First-principles data

Crystal; Symmetry; System; Theory; Remark; Result
MgB; Fmmm; -; DFT-r2SCAN; -; "magnitude of CQ(B) 1.65 MHz; max. NQR freq. (B) 0.826 MHz"
La4GeAsS2; P2/m; -; r²SCAN+rVV10; -; "N_5d(EF) of La in states/(eV·La atom) 0.38; N_4f(EF) of La in states/(eV·La atom) 0.059; N_4s(EF) of Ge in states/(eV·Ge atom) 0.001; N_4p(EF) of Ge in states/(eV·Ge atom) 0.15; N_4s(EF) of As in states/(eV·As atom) 0.001; N_4p(EF) of As in states/(eV·As atom) 0.059"
ScTi2Ga4; I4/mmm; neutral antisite scandium on the gallium sublattice (Sc_Ga), 28 atoms per supercell, pure elements as reference; MACE-MPA-0 (machine-learned potential); -; defect formation energy 1.27 eV
LiMnGe2O6; C2/c; -; r²SCAN+U; -; "me* along a 0.73 mₑ; electron effective mass along [010] 1.0 mₑ; me* (⊥ ab) 32 mₑ"
FeIr7; Fm-3m; at p = 20 GPa; BEEF-vdW; not the ground state; net spin moment 0.46 Bohr magnetons per atom
Sr3Pd2As4; C2/m; -; DFT-r2SCAN; -; "Pd 4d electron count per atom (filled states) 9.4; palladium 4d band centre (filled states only, Fermi level at zero) -2.92 eV; As 4s electron count per atom (filled states) 1.7; arsenic 4s band centre (filled states only, Fermi level at zero) -11.01 eV; As 4p electron count per atom (filled states) 4.0; arsenic 4p band centre (filled states only, Fermi level at zero) -3.00 eV"
Hf2TiNi4Ge4; Immm; uniaxially strained by +1.6% along [010]; r²SCAN+rVV10; -; cell volume per atom 14.4 Å³/atom
Sr2ScWO6; R-3; -; r²SCAN+U; -; net spin moment 0.00 Bohr magnetons per atom
Y5AgZn2; I4/mcm; -; DFT-r2SCAN; -; "Bader partial charge averaged over Y sites 1.27 e; Bader partial charge averaged over Ag sites -2.59 e; Bader partial charge averaged over Zn sites -1.88 e"
tetragonal barium tungstate; -; hole self-trapping; DFT-r2SCAN; -; "polaron binding energy 0.66 eV; level position above the VBM 2.10 eV; lattice distortion energy 1.44 eV"
Zr5Sn3S; P6_3/mcm; -; DFT-r2SCAN; -; "modulus of elasticity in shear 76 GPa; Young's modulus of elasticity 188 GPa"
TaN(10-11) [P-6m2]/cubic La2O3(110) stack; -; -; r²SCAN+rVV10; -; "shortest interatomic distance across the interface 2.00 Å; potential step due to the interface dipole 3.81 eV"
LiAgGeF6; P-31c; -; r²SCAN shifted to the HSE06 gap; -; "RI (long-wavelength limit) 1.46; electronic contribution to the dielectric constant 2.14; refractive index at a wavelength of 589 nm 1.47; Δn (long-wavelength limit) 0.002; refractive-index anisotropy at 589 nm 0.002; Abbe number 75"
SrGaAlS4; P4/nbm; nitrogen on the sulfur site (N_S); DFT-HSE06; -; "transition level ε(-1/0) measured from the VBM 1.42 eV; transition level ε(-1/0) measured down from the CBM 2.33 eV"
AsP3; Pm; at 600 K; r²SCAN+rVV10; -; "third- to second-order force ratio F3/F2 in percent at classical thermal displacements 23; 100 × τ_4ph⁻¹/τ_total⁻¹ for heat-carrying modes 11; coherence contribution to lattice thermal conductivity in percent 4"
GeVO4; P-421m; -; r²SCAN+U; -; B0 257 GPa